H2TeO4 (No. 4) by r²SCAN+rVV10 → total magnetization per formula unit 0.00 μ_B
Fe2PdSb6 (No. 4) by r²SCAN+rVV10 → magnetic moment 0.00 μB per formula unit
Ta6GeSb (Pm-3) by r²SCAN → net moment per formula unit 0.00 μB
In3Se2S2 (C2/m) by r²SCAN+rVV10 → total magnetization per formula unit 0.00 μ_B
Cs2Te4O9 (No. 122) by HSE → magnetic moment 0.00 μB per formula unit
Co4Fe5Ge3O16 (Cm) by r²SCAN+U → total magnetization per formula unit 0.00 μ_B
NiPd2Hg (No. 123) by r²SCAN → magnetic moment 0.00 μB per formula unit
Mn7Ga (No. 139) by rMS-RPBEl (remark: another spin order may be lower) → net magnetic moment 7.66 μB per formula unit
CoMnO4 (No. 109) by r²SCAN+U (remark: the magnetic order is undecided) → total magnetization 0.00 μB per formula unit
PdAu5Ni4 (No. 65) by GGA-PBEsol (remark: another spin order may be lower) → net magnetic moment 2.08 μB per formula unit
La2Cu2O5 (No. 55) by r²SCAN → net magnetic moment 0.00 μB per formula unit
RuTlTeO6 (P312) by mTASK (remark: other calculations of this phase find no net moment) → net moment 1.23 μB/formula unit
Cd2SeS (Pna21) by r²SCAN → magnetic moment per formula unit 0.00 μB
Sc3AsSe2I2 (No. 71) by HSE06+D3 → total magnetic moment 0.00 μB per formula unit
Cr2(SO4)3 (No. 148) by PBE0 (remark: in its own antiferromagnetic order) → magnetic moment per formula unit 0.00 μB
RuCo (No. 65) by GGA-PBE (remark: another spin order may be lower) → magnetic moment 2.43 μB per formula unit